Simulation summary

Calculations on holes in tetragonal Y2VO8As [I-4m2] with HSE06 with spin–orbit coupling yield a Seebeck coefficient at 900 K (doping 1e+18 per cm³) of 869 μV/K, a Seebeck coefficient at 900 K (doping 1e+19 per cm³) of 670 μV/K, a Seebeck coefficient at 900 K (doping 1e+20 per cm³) of 472 μV/K and a Seebeck coefficient at 900 K (doping 1e+21 per cm³) of 278 μV/K.
With r²SCAN+rVV10, we obtain for Rb2Sc2Sb2S [I4/mmm] a permittivity at 633 nm (ε1) of 8.4 and a permittivity at 633 nm (ε2) of 6.4.
With r²SCAN+rVV10 with HSE06 band edges, we obtain for a hydrogen interstitial in orthorhombic AgTlTe [Pnma] a transition level above valence band (+1/-1) of 0.73 eV and a transition level below conduction band (+1/-1) of 0.36 eV.
With r²SCAN, we obtain for cubic Be4AuCu [F-43m] an interband ε2 (0.5 eV) of 32, an interband ε2 (0.75 eV) of 26, an interband ε2 (1 eV) of 26, an interband ε2 (1.25 eV) of 17, an interband ε2 (1.5 eV) of 16 and an interband ε2 (2 eV) of 14.
Calculations on orthorhombic Sm3Li4Ge4 [Immm] with r²SCAN yield a rms displacement at 298 K (Ge, a) of 0.081 Å, a rms displacement at 298 K (Ge, b) of 0.093 Å and a rms displacement at 298 K (Ge, c) of 0.085 Å.
Calculations on amorphous Hf44Ta29Al22Sc5 oxide with r²SCAN with HSE06's shift (remark: a learned potential made the glass) yield a computed Tauc gap of 4.978 eV and a refractive index at 633 nm of 2.042.
With r²SCAN, we obtain for orthorhombic Al3Zr12Sb [Pmmm] a field gradient Vzz (Sb) of 1.29 ×10²¹ V/m², a field gradient's asymmetry (Sb) of 0.25, a quadrupole coupling size (Sb) of 16.9 MHz and a highest NQR line (Sb) of 5.00 MHz.
With r²SCAN+U shifted to the HSE06 gap, we obtain for rhombohedral CoCmO3 [R-3c] a refractive index at 589 nm (across c) of 2.65 and a refractive index at 589 nm (along c) of 2.57.
Calculations on monoclinic Ni2SrS4 [P2_1/m] with r²SCAN yield a bulk modulus of 60 GPa.
Calculations on monoclinic LiSb3O8 [P2_1/c] with r²SCAN yield a highest polar longitudinal frequency of 844 cm-1.
Calculations on Mg4Se3Te [Cm] with GGA-PBEsol yield an energy of formation of -1.11 eV/atom.
With r²SCAN, we obtain for cubic spinel trigermanium tetranitride (at 600 K) a frequency below which heat is carried (50%) of 83 cm-1 and a frequency below which heat is carried (90%) of 246 cm-1.
Calculations on Fm-3m HfO2(110) on R3m BaTiO3(11-20) with r²SCAN+rVV10 yield a work of separation of 1.88 J/m², a shortest distance across of 1.88 Å and an interface dipole of 0.46 eV.
Calculations on CaCePd2As2 [P-3m1] with GGA-PBEsol yield a computed band gap of 0.00 eV.
With r²SCAN, we obtain for tetragonal EuLi2GeSe4 [I-42m] an elastic constant (C11) of 74.2 GPa, an elastic constant (C12) of 23.0 GPa, an elastic constant (C13) of 25.9 GPa, an elastic constant (C33) of 48.4 GPa, an elastic constant (C44) of 22.5 GPa and an elastic constant (C66) of 23.5 GPa.
Calculations on orthorhombic Sn8CoLa4 [Pmm2] with r²SCAN yield a nearest neighbours (Co–Sn) of 2.54 Å, a nearest neighbours (Sn–Sn) of 2.91 Å and a nearest neighbours (La–Sn) of 3.32 Å.
With r²SCAN+rVV10, we obtain for La6ZnN2 [I4/mmm] an interband ε2 (0.5 eV) of 88, an interband ε2 (0.75 eV) of 48, an interband ε2 (1 eV) of 30, an interband ε2 (1.25 eV) of 26, an interband ε2 (1.5 eV) of 24 and an interband ε2 (2 eV) of 11.
With r²SCAN, we obtain for rhombohedral barium metatitanate [R3m] (remark: signs depend on the cell's orientation) a piezoelectric stress coefficient (e15) of -4.27 C/m², a piezoelectric stress coefficient (e22) of 2.10 C/m², a piezoelectric stress coefficient (e31) of -2.22 C/m² and a piezoelectric stress coefficient (e33) of -3.46 C/m².
With r²SCAN+rVV10, we obtain for orthorhombic SrRuO3(010) with a rhombohedral LaAlO3(01-12) (distorted by relaxation) overlayer (remark: this method missed its lab check) a static permittivity of the film along the normal of 26.0.
Calculations on cubic AlFeNi2 [Fm-3m] with r²SCAN yield a bulk modulus of 182 GPa.
With r²SCAN+rVV10, we obtain for monoclinic La3SbPN [P2_1/m] an electrons per atom (filled shells, La 5d) of 1.8, a band centre from the Fermi level (filled shells, La 5d) of -2.42 eV, an electrons per atom (filled shells, La 4f) of 0.2, a band centre from the Fermi level (filled shells, La 4f) of -1.63 eV, an electrons per atom (filled shells, Sb 5s) of 1.6 and a band centre from the Fermi level (filled shells, Sb 5s) of -8.32 eV.
Calculations on cubic BaKAs [F-43m] with GGA-PBEsol yield a bulk modulus of 24 GPa.
With r²SCAN+rVV10, we obtain for triclinic C8H6BrCl3O [P-1] an electrons per atom (filled shells, Br 4p) of 5.1, a band centre from the valence band top (filled shells, Br 4p) of -1.77 eV, an electrons per atom (filled shells, Cl 3p) of 5.0 and a band centre from the valence band top (filled shells, Cl 3p) of -3.07 eV.
Calculations on Sc4Ir3RhPt4Zn4 [P-43m] with PET-OMat-S (machine-learned potential) yield a bulk modulus of 161 GPa.
Calculations on monoclinic UGaSrO5 [C2/c] with r²SCAN+U shifted to the HSE06 gap yield a refractive index at long wavelengths of 1.88, an electronic permittivity of 3.55, a refractive index at 589 nm of 1.92, a birefringence at long wavelengths of 0.027, a birefringence at 589 nm of 0.029 and a Abbe number of 37.
Calculations on Cu5S4 [I-42m] with r²SCAN yield a unscreened plasma energy of free electrons of 4.03 eV, a least unscreened plasma energy over polarisations of 3.80 eV, a lowest plasmon of 2.11 eV, a width of clear window above plasmon of 0.23 eV, a plasmonic quality −ε1/ε2 at 633 nm of 1.7 and a sunlight absorbed by an opaque piece of 41 %.
With r²SCAN, we obtain for monoclinic Ti3Zn2O8 [C2/m] an electron Frohlich coupling of 3.24, an electron polaron binding of 237 meV, an electron polaron mass of 3.4 m_e, a hole Frohlich coupling of 3.49, a hole polaron binding of 262 meV and a hole polaron mass of 4.7 m_e.
With OFR2, we obtain for tetragonal Cu4Ni5Co [P4/mmm] a density of states within about 0.4 eV of the Fermi level of 1.224 states/eV per atom, a spin polarisation near the Fermi level of -24.25 % and a largest spin moment on one atom of 1.747 μB.
Calculations on monoclinic CdTlKSe2 [C2/m] with HSE yield a computed band gap of 1.95 eV.
Calculations on PtCuZn2 [Pmmn] with r²SCAN yield an elastic constant (C44) of 52.3 GPa, an elastic constant (C55) of 19.4 GPa and an elastic constant (C66) of 50.3 GPa.
With r²SCAN, we obtain for Sr3O2(SO4) [P-1] an energy of formation of -2.56 eV/atom.
With r²SCAN with spin–orbit coupling, we obtain for holes in Sn3O4 [Pbam] (remark: The undoped crystal's own electrons and holes change the coefficient by 10 μV/K or more up to 10¹⁸ per cm³ at 900 K, and the second set's often at heavier doping and lower temperature too. Those values hang on the gap, and on giving electrons and holes the same relaxation time. r2SCAN usually makes a gap too narrow. HSE06 gives these bands a gap of 1.77 eV) a Seebeck coefficient at 300 K (doping 1e+18 per cm³) of 541 μV/K, a Seebeck coefficient at 300 K (doping 1e+19 per cm³) of 345 μV/K, a Seebeck coefficient at 300 K (doping 1e+20 per cm³) of 163 μV/K and a Seebeck coefficient at 300 K (doping 1e+21 per cm³) of 46 μV/K.